Simulation summary

HfSiO₄ [#119] by MACE-MPA-0 (machine-learned potential) => volume of the unit cell (Z = 2) 137.7 Å³
VSnS₃Se [#156] by LDA => unit cell volume (6 atoms) 110.8 Å³
BePb₂SSe₂ [#107] by PET-OMAD-S (machine-learned potential) => conventional cell volume 282.1 Å³, number of formula units Z 2
RuMoSi [#216] by LDA => unit-cell volume (Z = 4) 186.7 Å³
HgAs₂ [#12] by r2SCAN+D4 => cell volume V (6 atoms) 147.8 Å³, volume per atom 24.63 Å³
LiPt₂B [#164] by LDA => conventional cell volume 51.59 Å³, number of formula units Z 1
La2RhCN2 [Immm] by r2SCAN+rVV10 => cell volume (12 atoms) 188.2 Å³
C₄₄H₂₂F₄N₄ [#2] by r2SCAN+rVV10 => cell volume V 742.2 Å³, number of formula units Z 1, volume per atom 10.03 Å³